DFT results

crystal & functional & remark & result \\
\hline
cubic YH$_2$ (111)/cubic SiGe (110) & r²SCAN+rVV10 & this method failed a lab check: work of separation & separation work 1.87 J m⁻² \\
hexagonal Ti (10$\bar{1}$0)/tetragonal YSi$_2$ (103) & r²SCAN+rVV10 & - & separation work 3.42 J m⁻²; shortest interatomic distance across the interface 2.43 Å; Φ(Ti) − Φ(YSi$_2$) -0.301 eV \\
interface between Sr (111) and MoB (112) & r²SCAN+rVV10 & - & ideal work of separation (W$_{sep}$) 2.13 J m⁻²; W$_{ad}$ (capped at 2γ_metal) 0.86 J m⁻²; Young's contact angle 0 deg; interfacial distance 2.32 Å \\
interface between Al (001) and BeAl$_2$O$_4$ (101) & r²SCAN+rVV10 & this method failed a lab check: a work of adhesion's change between two substrates & ideal work of separation (W$_{sep}$) 1.22 J m⁻²; W$_{ad}$ (capped at 2γ_metal) 1.22 J m⁻²; Young's contact angle 89 deg \\
Fm-3m YP(100) on Pm-3m SrHg(100) & r²SCAN+rVV10 & - & separation work 1.21 J m⁻²; shortest interatomic distance across the interface 3.01 Å; Φ(YP) − Φ(SrHg) 1.03 eV \\
cubic SrZrO$_3$ (110)/monoclinic As$_2$S$_3$ (010) & r²SCAN+rVV10 & - & separation work 0.699 J m⁻²; shortest interatomic distance across the interface 1.82 Å; potential step due to the interface dipole -0.991 eV \\
α-Ti$_3$AlC$_2$ (0001)/tetragonal Sr$_2$TiO$_4$ (001) & r²SCAN+rVV10 & this method failed a lab check: work of separation & separation work 1.83 J m⁻² \\
cubic MgAu (110)/cubic MgPd (110) & r²SCAN+rVV10 & - & separation work 2.40 J m⁻²; shortest interatomic distance across the interface 2.75 Å; Φ(MgAu) − Φ(MgPd) 0.0242 eV \\
body-centered cubic Na (110)/hexagonal BaAg$_5$ (11$\bar{2}$1) & r²SCAN+rVV10 & - & separation work 0.933 J m⁻²; shortest interatomic distance across the interface 2.93 Å; Φ(Na) − Φ(BaAg$_5$) -0.384 eV \\
hexagonal Tc (0001)/wolframite-type ZnWO$_4$ (010) & r²SCAN+rVV10 & this method failed a lab check: work of separation & separation work 1.49 J m⁻² \\
body-centered cubic Na (110)/full-Heusler Co$_2$FeAl (110) & r²SCAN+rVV10 & - & separation work 1.47 J m⁻²; shortest interatomic distance across the interface 2.79 Å; Φ(Na) − Φ(Co$_2$FeAl) -1.83 eV \\
tetragonal ZnSiAs$_2$ (110)/cubic CuCl (110) & r²SCAN+rVV10 & - & separation work 0.864 J m⁻²; shortest interatomic distance across the interface 2.25 Å; potential step due to the interface dipole 0.112 eV \\
β-Ta$_2$N (0001)/hexagonal BN (0001) & r²SCAN+rVV10 & this method failed a lab check: work of separation & separation work 0.739 J m⁻² \\
D03 LaMg$_3$ (111)/hexagonal Nb$_3$S$_4$ (10$\bar{1}$0) & r²SCAN+rVV10 & - & separation work 1.99 J m⁻²; shortest interatomic distance across the interface 2.54 Å; Φ(LaMg$_3$) − Φ(Nb$_3$S$_4$) -0.06 eV \\
orthorhombic GeSe (100)/orthorhombic MgTe$_2$O$_5$ (010) & r²SCAN+rVV10 & - & separation work 0.365 J m⁻²; shortest interatomic distance across the interface 2.65 Å; potential step due to the interface dipole 0.0732 eV \\
ferroelectric orthorhombic HfO$_2$ (100)/rhombohedral Ge$_4$As$_2$Te$_7$ (0001) & r²SCAN+rVV10 & - & separation work 0.23 J m⁻²; shortest interatomic distance across the interface 3.03 Å; potential step due to the interface dipole 0.41 eV \\